Computed values

When La4S7 (I-42m) is calculated with r²SCAN, the avg. Bader charge (La) is 1.92 e and the avg. Bader charge (S) is -1.10 e. We ran r2SCAN+U on Co3MgO14P4 (P2_1/c) and found that its avg. Bader charge (Mg) is 1.81 e, its avg. Bader charge (Co) is 1.48 e, its avg. Bader charge (P) is 3.88 e and its avg. Bader charge (O) is -1.56 e. We ran r2SCAN+U on orthorhombic ErFeO3 and found that its avg. Bader charge (Er) is 2.20 e, its avg. Bader charge (Fe) is 1.89 e and its avg. Bader charge (O) is -1.36 e. We ran r2SCAN+U on Mg2Cr2O7 (C2/m) and found that its avg. Bader charge (Mg) is 1.77 e, its avg. Bader charge (Cr) is 2.16 e and its avg. Bader charge (O) is -1.12 e. When Ag3Pd12Pt (P4/mmm) is calculated with r²SCAN, the avg. Bader charge (Pd) is -0.02 e, the avg. Bader charge (Pt) is -0.19 e and the avg. Bader charge (Ag) is 0.15 e. When GaMg6Pd2 (Immm) is calculated with r²SCAN, the avg. Bader charge (Mg) is 1.41 e, the avg. Bader charge (Pd) is -2.98 e and the avg. Bader charge (Ga) is -2.49 e. When K2Ni3F8 (C2/m) is calculated with r2SCAN+U, the avg. Bader charge (K) is 0.91 e, the avg. Bader charge (Ni) is 1.48 e and the avg. Bader charge (F) is -0.78 e. We ran r²SCAN on Al2CaN4Si (Pmn2_1) and found that its avg. Bader charge (Ca) is 1.48 e, its avg. Bader charge (Al) is 2.47 e, its avg. Bader charge (Si) is 3.15 e and its avg. Bader charge (N) is -2.39 e. When Cl4K3Tl (I4/mmm) is calculated with r2SCAN+rVV10, the avg. Bader charge (K) is 0.85 e, the avg. Bader charge (Tl) is 0.70 e and the avg. Bader charge (Cl) is -0.81 e. We ran r2SCAN+rVV10 on Fr3AuSe2 (R-3c) and found that its avg. Bader charge (Fr) is 0.77 e, its avg. Bader charge (Au) is -0.29 e and its avg. Bader charge (Se) is -1.01 e. When Fe2MnNSn (P4/mmm) is calculated with r²SCAN, the avg. Bader charge (Mn) is 0.78 e, the avg. Bader charge (Fe) is 0.55 e, the avg. Bader charge (Sn) is -0.31 e and the avg. Bader charge (N) is -1.57 e. We ran r²SCAN on Au4Ba3Ca2Zn2 (P-3m1) and found that its avg. Bader charge (Ba) is 1.26 e, its avg. Bader charge (Ca) is 1.27 e, its avg. Bader charge (Au) is -1.53 e and its avg. Bader charge (Zn) is -0.10 e.